r2SCAN predicts that HgMo6S8 in R-3 has an incompressibility of 70 GPa.